LiB [R-3m]
functional: r2SCAN+D4
unit cell volume (hexagonal axes): 130.8 Å³
number of atoms in the cell: 12

LiMn₂ZrSe₆ [P3̄m1, trigonal]
functional: r2SCAN+rVV10
unit cell volume: 214.3 Å³
number of formula units Z: 1
volume per atom: 21.43 Å³

Ag3VSe4 [P-42m]
functional: SevenNet-l3i5 (machine-learned potential)
unit cell volume: 210.2 Å³
number of formula units Z: 1
volume per atom: 26.28 Å³

YAgOSe [P4/nmm, tetragonal]
functional: HSE06
unit cell volume (8 atoms): 146.0 Å³

Sc₃SbSe₂ [P3̄m1, trigonal]
functional: r²SCAN
unit cell volume (Z = 1): 131.8 Å³

HfNbCSb [P6₃mc, hexagonal]
functional: r2SCAN+rVV10
unit cell volume: 132.8 Å³
number of atoms in the cell: 8

rhombohedral iron trifluoride
functional: r²SCAN
unit cell volume (hexagonal axes, Z = 6): 307.7 Å³

LiLaS₂ [Pmmn, orthorhombic]
functional: HSE06
unit cell volume: 177.1 Å³
number of formula units Z: 2

La2NiMnO6 [P21/c]
functional: r2SCAN+U
unit cell volume (20 atoms): 233.6 Å³

Heusler MnNi₂In
functional: SevenNet-l3i5 (machine-learned potential)
unit cell volume (16 atoms): 220.8 Å³
volume per atom: 13.80 Å³

Sn₄Pb [P3̄m1, trigonal]
functional: WC
unit cell volume: 140.3 Å³
number of formula units Z: 1
volume per atom: 28.06 Å³

Ga₆As₅Sb [P3m1, trigonal]
functional: PBEsol
unit cell volume (12 atoms): 283.6 Å³

GeWTe₃ [C2/m, monoclinic]
functional: r2SCAN+rVV10
unit cell volume (20 atoms): 567.8 Å³

Ti₃SbH₂ [P4₂/mmc, tetragonal]
functional: r²SCAN
unit cell volume (Z = 2): 149.4 Å³

Sr2CrNbO6 [Fm-3m]
functional: r2SCAN+U
unit cell volume: 490.8 Å³
number of formula units Z: 4
volume per atom: 12.27 Å³

InI2Br [P-1]
functional: r2SCAN+rVV10
unit cell volume (8 atoms): 293.0 Å³
volume per atom: 36.63 Å³

HgZnSeTe [R3m, rhombohedral]
functional: Stillinger-Weber (force field)
unit cell volume (hexagonal axes): 332.3 Å³
number of formula units Z: 3

Ba₂Pt₂In [C2/c, monoclinic]
functional: r²SCAN
unit cell volume: 552.6 Å³
number of atoms in the cell: 20

Ca2Zn15Ga2 [R-3m]
functional: r²SCAN
unit cell volume (hexagonal axes): 911.4 Å³
number of atoms in the cell: 57
volume per atom: 15.99 Å³

gallium antimonide (GaSb) [P4₂/mnm, tetragonal]
functional: SevenNet-0 (machine-learned potential)
unit cell volume (Z = 4): 253.8 Å³

Rh3Zn5 [Cmmm]
functional: r2SCAN+rVV10
unit cell volume (Z = 2): 211.5 Å³

NaLiSeO₄ [I4̄, tetragonal]
functional: PBEsol
unit cell volume (14 atoms): 210.0 Å³

HfC₂O₅ [P1, triclinic]
functional: r2SCAN+rVV10
unit cell volume (64 atoms): 796.2 Å³

Fr₂NiHF₃ [Fmm2, orthorhombic]
functional: PBEsol
unit cell volume (28 atoms): 668.2 Å³
volume per atom: 23.86 Å³

Na₂AlBS₄ [I4̄2m, tetragonal]
functional: r²SCAN
unit cell volume: 320.3 Å³
number of atoms in the cell: 16
volume per atom: 20.02 Å³

CsLi₂PS₄ [I4̄2m, tetragonal]
functional: r²SCAN
unit cell volume: 388.8 Å³
number of formula units Z: 2

GeSi₃O₈ [P312, trigonal]
functional: rigid-ion Morse (force field)
unit cell volume: 422.7 Å³
number of atoms in the cell: 24
volume per atom: 17.61 Å³

tellurium dioxide (TeO₂) [P4̄2₁m, tetragonal]
functional: r2SCAN+rVV10
unit cell volume (6 atoms): 101.4 Å³
volume per atom: 16.90 Å³

Mn(NH₃)₂Br₂ [C2/m, monoclinic]
functional: r2SCAN+U+rVV10
unit cell volume: 279.0 Å³
number of formula units Z: 2

La2RuAlO6 [I4/m]
functional: SevenNet-0 (machine-learned potential)
unit cell volume (20 atoms): 239.5 Å³
volume per atom: 11.98 Å³

FeNi₂W [P4/mmm, tetragonal]
functional: r²SCAN
unit cell volume (4 atoms): 46.00 Å³

cadmium pyrovanadate (Cd₂V₂O₇) [C2/m, monoclinic]
functional: r²SCAN
unit cell volume: 309.3 Å³
number of formula units Z: 2